Calculated properties

r²SCAN predicts that BaIn2Sn3 (C2/m, no. 12) has a Ba 5d partial density of states at the Fermi level per eV per Ba atom of 0.32, an In 5s partial density of states at the Fermi level per eV per In atom of 0.10, an In 5p partial density of states at the Fermi level per eV per In atom of 0.27, a Sn 5s partial density of states at the Fermi level per eV per Sn atom of 0.068 and a Sn 5p partial density of states at the Fermi level per eV per Sn atom of 0.36.